Computed values

Cu1 Ni1 O6 Te1 (P42nm, No. 102) by r2SCAN+U => Cu-site V_zz 3.26 ×10²¹ V/m², quadrupole asymmetry parameter for copper 0.08, Cu quadrupolar coupling constant C_Q (absolute value) 17.3 MHz, max. NQR freq. (Cu) 8.68 MHz, Ni-site V_zz -5.39 ×10²¹ V/m², quadrupole asymmetry parameter for nickel 0.06
Co1 Mn1 O6 Ru1 (P42nm, No. 102) by r2SCAN+U => Co-site V_zz -1.72 ×10²¹ V/m², quadrupole asymmetry parameter for cobalt 0.46, Co quadrupolar coupling constant C_Q (absolute value) 17.5 MHz, max. NQR freq. (Co) 3.66 MHz, Mn-site V_zz -3.65 ×10²¹ V/m², quadrupole asymmetry parameter for manganese 0.69
Ag2 Ge1 Hg1 S3 Se1 (Cm, No. 8) by r2SCAN => Ag-site V_zz -5.77 ×10²¹ V/m², quadrupole asymmetry parameter for silver 0.90, quadrupole asymmetry parameter for germanium 0.49
Ag14 Au1 Bi1 (Amm2, No. 38) by r2SCAN => Bi-site V_zz 13.6 ×10²¹ V/m², quadrupole asymmetry parameter for bismuth 0.37, Bi quadrupolar coupling constant C_Q (absolute value) 139 MHz, max. NQR freq. (Bi) 22.9 MHz
Au2 Hf1 Ti1 (P4mm, No. 99) by r2SCAN => Hf-site V_zz 8.27 ×10²¹ V/m², quadrupole asymmetry parameter for hafnium 0.00, Hf quadrupolar coupling constant C_Q (absolute value) 674 MHz, max. NQR freq. (Hf) 144 MHz, Ti-site V_zz 2.09 ×10²¹ V/m², quadrupole asymmetry parameter for titanium 0.00
In8 Mg2 Pd1 (P4/mmm, No. 123) by r2SCAN => Mg-site V_zz 0.36 ×10²¹ V/m², quadrupole asymmetry parameter for magnesium 0.00, Mg quadrupolar coupling constant C_Q (absolute value) 1.72 MHz, max. NQR freq. (Mg) 0.515 MHz, Pd-site V_zz 0.21 ×10²¹ V/m², quadrupole asymmetry parameter for palladium 0.00
Ga2 Ni2 Zn1 (P4/mbm, No. 127) by r2SCAN => Ni-site V_zz 0.92 ×10²¹ V/m², quadrupole asymmetry parameter for nickel 0.25, Ni quadrupolar coupling constant C_Q (absolute value) 3.61 MHz, max. NQR freq. (Ni) 1.82 MHz, Zn-site V_zz 8.44 ×10²¹ V/m², quadrupole asymmetry parameter for zinc 0.00
AgCoSe4 (P2/m) by r2SCAN => Co-site V_zz -1.85 ×10²¹ V/m², quadrupole asymmetry parameter for cobalt 0.95, Co quadrupolar coupling constant C_Q (absolute value) 18.8 MHz, max. NQR freq. (Co) 3.63 MHz, Ag-site V_zz 6.84 ×10²¹ V/m², quadrupole asymmetry parameter for silver 0.13